Computed values

Crystal & Space group & Method & V/N [Å^3/atom] \\
\hline
cubic double perovskite Sr$_2$AlNbO$_6$ & - & vdW-DF3-opt1 & 11.8 \\
HfPt$_5$Sb & P4/mmm, no. 123 & r²SCAN & 17.6 \\
Rb$_2$GeSb$_2$ & Ibam, no. 72 & SevenNet-0+D3(BJ) (machine-learned potential) & 39.4 \\
C$_8$H$_7$NdO$_9$ & P$\bar{1}$, no. 2 & r2SCAN+rVV10 & 9.5 \\